Computed values

Compound  Symmetry  System  Theory  Remark  Result  observed
I4/mmm Ba2ZrO4(001) on I4/mmm Ca4P2O(001)  -  -  r2SCAN+rVV10  -  work of separation (WoS) 0.76 J/m^2; shortest distance across the interface 2.36 Å; interfacial dipole shift -2.04 eV  -
hexagonal Cl3MnRb  -  -  r2SCAN+U+rVV10  -  AFM ordering temperature (TN) 86 K; magnetic ordering temperature in the mean-field approximation 138 K; θCW -159 K; magnon bandwidth 17 meV; maximum spin wave speed c_max 5.7 km/s  Néel temperature 94 K (approximate), Curie-Weiss temperature -210 K
As2CsMg4P  P4/mmm, no. 123  -  DFT-PBEsol  -  length of lattice vector a 4.414 Å; c-axis lattice parameter 10.55 Å; ρ 3.320 g cm⁻³; average nearest-neighbour interatomic distance 2.777 Å  -
tetragonal BaO2  I4/mmm, no. 139  +3.6% shear deformation between [001] and [110]  DFT (LDA)  -  average ε∞ 3.636; n_avg (long-wavelength limit, mean over directions) 1.907  unstrained BaO2 (I4/mmm): refractive index 1.85 (at 589 nm, greatest principal value)
KNdP4O12  P21  -  DFT-r2SCAN  -  valence-band separation Ev1 − Ev2 0.00 eV  -
NiO6PtSr3  R-3c, no. 167  (01-12) surface, outermost layer O, subsurface Sr, from the bulk band edges  DFT-HSE06  -  surface EA 1.55 eV  -
In2NZr4  I41/amd, no. 141  neutral missing Zr atom (VZr), lattice site 8e, (x, y, z) = (0, 0.25, 0.79), at the Zr-rich chemical potential  DFT-r2SCAN  -  energy of formation 1.83 eV  -
AlAsGa2Se3  Cm, no. 8  -  r2SCAN+rVV10  -  compression modulus 47 GPa  -
ordered Ba0.5Ca0.5As  P-62m, no. 189  -  r2SCAN+SOC  The undoped crystal's own electrons and holes change the coefficient by 10 μV/K or more up to 10¹⁹ per cm³ at 300 K, up to 10²⁰ at 600 K and up to 10²⁰ at 900 K, and the second set's often at heavier doping and lower temperature too. Those values, of which some even have their sign reversed, hang on the gap, and on giving electrons and holes the same relaxation time. r2SCAN usually makes a gap too narrow. HSE06 gives these bands a gap of 0.46 eV  intrinsic electrical conductivity divided by the relaxation time at 300 K 0.11 ×10¹⁸ per Ω m s; intrinsic electrical conductivity divided by the relaxation time at 600 K 1.6 ×10¹⁸ per Ω m s; intrinsic electrical conductivity divided by the relaxation time at 900 K 5.1 ×10¹⁸ per Ω m s  -
AlInLi2S2Se2  C2, no. 5  -  EV93  -  average ε∞ 4.605; n_avg (long-wavelength limit, mean over directions) 2.146  -
Cl4CuNa2  C2/m, no. 12  -  r2SCAN+SOC  -  local orbital moment on Cu with [0.57 0 1] as the spin quantisation axis 0.021 Bohr magnetons; Cu orbital moment for magnetization along the b axis 0.027 Bohr magnetons  -
Cu2La2O5  Pbam, no. 55  (010) surface, 5.2 Å thick  DFT-r2SCAN  -  density of states within about 0.2 eV of the Fermi energy 0.301 states/eV per atom  -
4H-ZnS  P63mc  +1% biaxial strain in the (11-20) plane  DFT-HSE06  -  calculated smallest valence-to-conduction band gap at the same k-point 3.246 eV; 50th-percentile optical transition energy 7.638 eV; mean in-plane stress σ∥ (positive = tensile) 1.337 GPa  unstrained ZnS (4H, P63mc): band gap 3.85 eV
Fe3Ni2  P4/mmm  -0.8% uniaxial strain along [100]  MACE-MPA-0 (machine-learned potential)  -  volume 11.5 A^3/atom  -
InZr4  Imma, no. 74  -  DFT-r2SCAN  -  Zr 4d orbital occupancy per atom 3.1; occupied Zr 4d band center relative to the Fermi level -1.31 eV; In 5s orbital occupancy per atom 1.1; occupied In 5s band center relative to the Fermi level -6.05 eV; In 5p orbital occupancy per atom 2.4; occupied In 5p band center relative to the Fermi level -2.20 eV  -
CoDySi3  I4mm, no. 107  -  MACE-MPA-0 (machine-learned potential)  -  lowest optical-branch frequency at the BZ center (negative for an imaginary mode) 104.2 1/cm  -
Ir4NiRh4  I4/mmm, no. 139  -  r2SCAN+SOC  -  rhodium orbital moment m_orb for S ∥ c 0.005 Bohr magnetons  -
covellite CuS  -  -  r2SCAN+SOC  The undoped crystal's own electrons and holes change the coefficient by 10 μV/K or more up to 10²¹ per cm³ at 300 K, up to 10²¹ at 600 K and up to 10²¹ at 900 K, and the second set's often at heavier doping and lower temperature too. Those values hang on the overlap, and on giving electrons and holes the same relaxation time. r2SCAN can close a real gap. HSE06 gives these bands no gap  intrinsic Seebeck coefficient along the a axis at 300 K 8 μV K⁻¹; intrinsic Seebeck coefficient along the a axis at 600 K 16 μV K⁻¹; intrinsic Seebeck coefficient along the a axis at 900 K 24 μV K⁻¹; Seebeck coefficient Sc of the undoped material at 600 K 17 μV K⁻¹; Seebeck coefficient Sc of the undoped material at 900 K 28 μV K⁻¹  -
tetragonal PtS  -  uniaxially strained by -1% along [100]  GFN1-xTB (tight binding)  -  lowest optical-branch frequency at the BZ center (negative for an imaginary mode) 75.55 1/cm  -
La2NiSn2  C2/m, no. 12  -  DFT-r2SCAN  -  ⟨V_Bader⟩(La) 25.0 Å3; ⟨V_Bader⟩(Ni) 20.9 Å3; ⟨V_Bader⟩(Sn) 33.4 Å3  -
PaRb3S6Sr2  C2/m, no. 12  -  r2SCAN+rVV10  -  calculated electronic band gap 2.38 eV  -
CuGe3Ni12  P4/mmm, no. 123  -  r2SCAN+SOC  -  magnetic hardness parameter √(K/(μ₀M_s²)) 1.48; theoretical (BH)_max 10 kJ/m³; spin magnetization μ₀M 0.22 T  -
CN5Ti6  P-31m, no. 162  -  DFT-r2SCAN  -  phonon resistivity ρph perpendicular to c at T = 300 K 31.58 μΩ cm; phonon-limited resistivity along the c axis at 300 K 20.75 μΩ cm; dimensionless electron–phonon coupling λel-ph 0.449; electron mean free path at 300 K 6.579 nm  -
Cu2Pd5Y3  P4/mbm, no. 127  -  DFT-r2SCAN  -  reflectivity (450 nm) 46 %; reflectivity (550 nm) 55 %; reflectivity (633 nm) 58 %; reflectivity (650 nm) 59 %  -
Fe2C  I4/mcm  -  PBEsol+SOC  -  density of states within about 0.2 eV of the Fermi energy 0.858 states/eV per atom; largest single-site spin moment (m_max) 1.830 Bohr magnetons; maximum on-site orbital magnetic moment (absolute value) 0.033 Bohr magnetons  -
CdZnSn2As4  I-4  -  r2SCAN+rVV10  -  vibrational free energy at 50 K 27 meV/atom; vibrational free energy at 100 K 22 meV/atom; vibrational free energy at 200 K -1 meV/atom; vibrational free energy at 298 K -35 meV/atom; vibrational free energy at 600 K -183 meV/atom; vibrational free energy at 1000 K -437 meV/atom  -
As2Ni4Sc  P42/mnm, no. 136  -  DFT-r2SCAN  -  highest phonon energy ħω_max 39 meV  -
LiNO3  R-3c, no. 167  (10-11) surface, outermost layer half a plane of LiO2, subsurface NO  DFT-r2SCAN  -  surface energy σ 0.37 J/m^2  -
Nb2Se6Ti  -  Cl-for-Se substitution (ClSe) (next to 1 Nb and 2 Ti) in a sheet, 1 of 18 replaced  HSE12+SOC  -  density of states within about 0.4 eV of the Fermi energy 0.197 states/eV per atom  -
LaNi3As2  C2/m  -  DFT-r2SCAN  -  product of resistivity and electron mean free path along the least favourable axis 24.9 ×10⁻¹⁶ Ω m²  -
boron phosphide (110) on top of SrAu2O4 (112)  -  -  r2SCAN+rVV10 with HSE06 band edges  -  VBM of BP relative to SrAu2O4 0.21 eV; CBM of BP relative to SrAu2O4 -0.97 eV  -
AuPt6Sn  P4/mmm, no. 123  neutral interstitial B atom (B_{i}), cell size N_atoms = 32  DFT-r2SCAN  -  density of states within about 0.4 eV of the Fermi energy 0.766 states/eV per atom  -